Computed values

1. tetragonal Bi2SSc2Sr2 [I4/mmm, No. 139]: r²SCAN+rVV10 colour CIELAB (L*) 67, colour CIELAB (a*) -1, colour CIELAB (b*) -3, colour CIELAB (C*) 3
2. orthorhombic RuSiV2 [Ama2, No. 40]: DFT-r2SCAN colour CIELAB (L*) 82, colour CIELAB (a*) 0.00, colour CIELAB (b*) 2, colour CIELAB (C*) 2
3. tetragonal CaIr4LaSi4 [P4/mmm, No. 123]: DFT-r2SCAN colour CIELAB (L*) 72, colour CIELAB (a*) 3, colour CIELAB (b*) 6, colour CIELAB (C*) 6
4. Ba4PdAu [P4/mmm]: DFT-r2SCAN colour CIELAB (L*) 70, colour CIELAB (a*) 18, colour CIELAB (b*) 35, colour CIELAB (C*) 39
5. cubic FeGeMnNb [F-43m, No. 216]: DFT-r2SCAN colour CIELAB (L*) 75, colour CIELAB (a*) 4, colour CIELAB (b*) -3, colour CIELAB (C*) 5
6. cubic PdRh2S4 [Fd-3m, No. 227]: DFT-r2SCAN colour CIELAB (L*) 72, colour CIELAB (a*) 6, colour CIELAB (b*) -4, colour CIELAB (C*) 7
7. tetragonal Ga3Mg5 [I4/mcm, No. 140]: DFT-r2SCAN colour CIELAB (L*) 90, colour CIELAB (a*) 1, colour CIELAB (b*) 0.00, colour CIELAB (C*) 1
8. Sc4TiAl3 [P4/mmm]: DFT-r2SCAN colour CIELAB (L*) 79, colour CIELAB (a*) 2, colour CIELAB (b*) 4, colour CIELAB (C*) 4
9. orthorhombic ordered LaGa1.5Al0.5 [Fmmm, No. 69]: DFT-r2SCAN colour CIELAB (L*) 73, colour CIELAB (a*) 1, colour CIELAB (b*) -4, colour CIELAB (C*) 4
10. NbRhPt3 [Cmcm]: DFT-r2SCAN colour CIELAB (L*) 84, colour CIELAB (a*) -1, colour CIELAB (b*) -1, colour CIELAB (C*) 1
11. AcAmN2 [R-3m]: DFT-r2SCAN colour CIELAB (L*) 63, colour CIELAB (a*) -6, colour CIELAB (b*) 5, colour CIELAB (C*) 8
12. orthorhombic As4Ba3Pt [Immm, No. 71]: r²SCAN+rVV10 colour CIELAB (L*) 66, colour CIELAB (a*) -1, colour CIELAB (b*) -2, colour CIELAB (C*) 2